Computed values

| Compound | Symmetry | Case | Theory | Result |
|---|---|---|---|---|
| BeCdZn2S4 | I-42m | - | B3LYP+SOC | lowest optical phonon frequency at Γ (imaginary shown as negative) 86.39 cm^-1 |
| KHTe | No. 11 | - | r2SCAN | lowest optical phonon frequency at Γ (imaginary shown as negative) 29.40 cm^-1 |
| Ba3PtO4 | No. 139 | (001) in-plane biaxial strain of +1%, no out-of-plane cell relaxation | HSE06 | lowest optical phonon frequency at Γ (imaginary shown as negative) 24.28 cm^-1 |
| AuGeSb | No. 198 | at the lattice parameters of AuSnSb | r2SCAN | lowest optical phonon frequency at Γ (imaginary shown as negative) 51.74 cm^-1 |
| Ti2TaNbC4 | No. 25 | - | PBEsol | lowest optical phonon frequency at Γ (imaginary shown as negative) 150.7 cm^-1; EPC constant λ 0.522; electron mean free path λ (300 K) 6.422 nm |
| Ti2PdTe3Se3 | No. 146 | - | rVV10 | lowest optical phonon frequency at Γ (imaginary shown as negative) 32.71 cm^-1 |
| AuGeAs2 | No. 12 | (010) in-plane biaxial strain of -0.75% | PET-OMat-S (machine-learned potential) | lowest optical phonon frequency at Γ (imaginary shown as negative) 48.05 cm^-1 |
| LaTiNiAs2 | No. 119 | - | PET-OMat-S (machine-learned potential) | lowest optical phonon frequency at Γ (imaginary shown as negative) 73.82 cm^-1 |